ScAlN2 (space group P3m1) by GGA-PBE => unit-cell volume 50.22 Å³, number of formula units Z 1, volume per atom 12.56 Å³
Ge3Si5 (space group #8) by GGA-PBE => unit cell volume 346.8 Å³, number of atoms in the cell 16
cadmium gallium selenide (space group #111) by r²SCAN+D3(BJ) => unit cell volume (Z = 1) 179.1 Å³
Zn5CdSTe5 (space group #156) by SevenNet-l3i5 (machine-learned potential) => unit cell volume 350.1 Å³, number of atoms in the cell 12
VCdGeO5 (space group #15) by PBE+U => unit cell volume 392.0 Å³, number of formula units Z 4
PtSeO4 (space group #63) by r²SCAN+D3(BJ) => volume of the conventional unit cell 283.2 Å³, number of atoms in the cell 24, volume per atom 11.80 Å³
lithium scandium beryllium phosphide LiScBeP2 (space group #156) by r²SCAN => unit cell volume (Z = 1) 76.65 Å³
TaNbO4 (space group Cmmm) by r²SCAN => unit cell volume 141.1 Å³, number of formula units Z 2, volume per atom 11.76 Å³
Ti3Zr3CN2 (space group #157) by GGA-PBEsol => conventional cell volume 128.8 Å³, number of atoms in the cell 9
Mg2GeSe4 (space group #227) by GGA-PBEsol => unit cell volume (56 atoms) 1279 Å³
ScFeSb2O6 (space group #71) by r²SCAN+U+rVV10 => unit cell volume 288.6 Å³, number of atoms in the cell 20, volume per atom 14.43 Å³
intermetallic CrMnAl (space group #107) by GGA-PBEsol => unit-cell volume 69.93 Å³, number of formula units Z 2, volume per atom 11.66 Å³
Sn2SSe (space group R-3m) by GGA-PBEsol => unit cell volume (hexagonal axes, 12 atoms) 298.4 Å³
intermetallic CrFe3Ir12 (space group #123) by r²SCAN => conventional cell volume (Z = 1) 220.6 Å³
yttrium titanium germanide YTiGe (space group #129) by r²SCAN => conventional cell volume (6 atoms) 126.5 Å³
intermetallic BaIn6Al2 (space group #123) by GGA-PBEsol => unit cell volume 232.5 Å³, number of atoms in the cell 9
potassium strontium tin sulfide K2SrSnS4 (space group #121) by r²SCAN+D3(BJ) => unit-cell volume 419.7 Å³, number of formula units Z 2
Cs2InBr5 (space group I4mm) by r²SCAN => volume of the unit cell (Z = 2) 673.1 Å³, volume per atom 42.07 Å³
Al2HfN3 (space group Cmc21) by r²SCAN => volume of the conventional unit cell (Z = 4) 275.8 Å³
ZB indium(III) phosphide by HSE => unit cell volume 205.4 Å³, number of formula units Z 4
L12 AlZr3 by GGA-PBEsol => cell volume V 81.06 Å³, number of atoms in the cell 4
Lu3TeS2 (space group #164) by GGA-PBEsol => volume of the unit cell (Z = 1) 126.4 Å³, volume per atom 21.07 Å³
intermetallic PtPd2Au (space group #123) by PET-MAD-S 1.6 (machine-learned potential) => unit cell volume 62.81 Å³, number of atoms in the cell 4
ZrSi2C3 (space group #8) by HSE => unit cell volume 144.6 Å³, number of atoms in the cell 12